First-principles data

DFT-r2SCAN predicts that NbPdZn₂ (P4mm) has a unit cell volume (Z = 20) of 1201 Å³.

vdW-DF-cx gives cubic CaZrO₃ (Pm-3m) a unit cell volume of 69.25 Å³, a number of atoms in the cell of 5 and a volume per atom of 13.85 Å³.

DFT-PBEsol predicts that NbVMoAl (Ama2) has a unit cell volume (Z = 4) of 243.0 Å³.

DFT-HSE06 predicts that Mg₄Be₃S₆Se (R3m) has a volume of the conventional unit cell (hexagonal axes) of 811.2 Å³ and a number of formula units Z of 3.

HISS predicts that InGaAlBAs4 (I-4) has a conventional cell volume of 337.2 Å³, a number of atoms in the cell of 16 and a volume per atom of 21.07 Å³.

DFT-PBEsol gives BiBPAs (R3m) a unit cell volume (hexagonal axes, Z = 3) of 250.3 Å³ and a volume per atom of 20.86 Å³.

DFT-r2SCAN predicts that ScMnGe (P4/nmm) has a unit-cell volume of 104.7 Å³, a number of atoms in the cell of 6 and a volume per atom of 17.45 Å³.

r²SCAN+rVV10 predicts that YAuGa (C2/m) has a unit-cell volume of 244.3 Å³ and a number of atoms in the cell of 12.

MACE-MPA-0 (machine-learned potential) gives B1 InAs a unit cell volume of 187.1 Å³ and a number of atoms in the cell of 8.

rigid-ion Morse (force field) predicts that Sc₂CaZrO₆ (R3) has a unit cell volume (hexagonal axes) of 378.9 Å³ and a number of atoms in the cell of 30.

DFT-HSE06 gives Cs₂SiP₂ (Ibam) a volume of the conventional unit cell of 672.6 Å³ and a number of formula units Z of 4.

vdW-DF3-opt2 predicts that Ta₃NbRu₂ (Amm2) has a cell volume of 196.7 Å³ and a number of formula units Z of 2.